Calculated properties

Formula & Symmetry & System & Theory & Remark & Result \\
\hline
Li₂PbSe₂ & P3̄m1 & - & DFT (PBEsol) & - & bulk elastic modulus 43 GPa \\
ZrPtCoAl & F-43m & - & vdW-DF2 & not the ground state & lowest optical-branch frequency at the BZ center (negative for an imaginary mode) 119.7 cm⁻¹ \\
Al₂PSbO₈ & Cmmm & - & MGGAC & - & hole effective mass (harmonic mean over directions) 1.480 mₑ \\
Ba₂CaO₃ & P3̄m1 & mobile holes (h⁺) & r²SCAN + spin-orbit coupling & - & thermoelectric power at 900 K and a carrier density of 1e+18 cm⁻³ 883 μV/K; thermoelectric power at 900 K and a carrier density of 1e+19 cm⁻³ 684 μV/K; thermoelectric power at 900 K and a carrier density of 1e+20 cm⁻³ 486 μV/K; thermoelectric power at 900 K and a carrier density of 1e+21 cm⁻³ 290 μV/K \\
Sc4PdGa3 & Pmm2 & - & r2SCAN meta-GGA & - & imaginary part of the dielectric constant due to interband transitions at 0.5 eV 80; imaginary part of the dielectric constant due to interband transitions at 0.75 eV 46; imaginary part of the dielectric constant due to interband transitions at 1 eV 38; imaginary part of the dielectric constant due to interband transitions at 1.25 eV 29; imaginary part of the dielectric constant due to interband transitions at 1.5 eV 21; imaginary part of the dielectric constant due to interband transitions at 2 eV 14 \\
LaNiP & I4₁md & - & r2SCAN meta-GGA & - & second-order elastic constant C11 187 GPa; second-order elastic constant C12 63.7 GPa; second-order elastic constant C13 80.3 GPa; second-order elastic constant C33 189 GPa; second-order elastic constant C44 49.0 GPa; second-order elastic constant C66 52.4 GPa \\
Ta₃V₃FeIr & R3 & - & HSE06 hybrid DFT & - & ΔH_f -0.16 eV per atom \\
antimony oxysulfide & Cmc2₁ & - & r²SCAN+rVV10 & - & ΔH_f -0.60 eV per atom \\